DFT results

| Crystal | Functional | Remark | Harmonic heat capacity (500 K) [J/(g K)] | Harmonic heat capacity (600 K) [J/(g K)] |
|---|---|---|---|---|
| a-Te30Ge29As22Sb19 | r2SCAN+rVV10 | a learned potential made the glass | 0.249 | 0.250 |
| amorphous Zr48Al31Hf21 oxynitride with 29% N | r2SCAN+rVV10 | a learned potential made the glass | 0.500 | 0.519 |